DFT results

HSE06 predicts that CuPtTi (P4/nmm, tetragonal) has an enthalpy of formation of -0.67 eV atom⁻¹.
AM05 predicts that ZnBeGe2P2As2 (P1, triclinic) (remark: doubtful: it includes the strain energy of another functional's geometry) has an enthalpy of formation of -0.17 eV atom⁻¹.
PBEsol gives Zr6O (P-31m) an enthalpy of formation of -0.84 eV atom⁻¹.
r²SCAN predicts that BeCu2SiSe4 (I-42m, tetragonal) has an enthalpy of formation of -0.48 eV atom⁻¹.
r²SCAN gives Li2MgHgBi2 (P-4m2) an enthalpy of formation of -0.37 eV atom⁻¹.
r²SCAN gives In5Rh (Pmma, orthorhombic) an enthalpy of formation of -0.25 eV atom⁻¹.
r²SCAN predicts that Sc3Ni3Zn8 (Immm) has an enthalpy of formation of -0.33 eV atom⁻¹.
r²SCAN predicts that OsSrK2O5 (Immm, orthorhombic) has an enthalpy of formation of -1.87 eV atom⁻¹.
r²SCAN gives Be2Mg2Se3S (Cm) an enthalpy of formation of -1.19 eV atom⁻¹.
BLYP+D3(BJ) gives ZnGe4O9 (C2, monoclinic) an enthalpy of formation of -1.53 eV atom⁻¹.
r²SCAN predicts that Sr4LiB3N6 (Im-3m, cubic) has an enthalpy of formation of -1.28 eV atom⁻¹.
PET-MAD-S 1.6 (machine-learned potential) gives Li2AgSn (F-43m) an enthalpy of formation of -0.38 eV atom⁻¹.